Simulation summary

Formula & Symmetry & Method & Mean atomic volume [Å³/atom] \\
\hline
triclinic Mn$_2$Na$_6$Cl$_{11}$ & P$\bar{1}$, triclinic & r2SCAN+U & 24 \\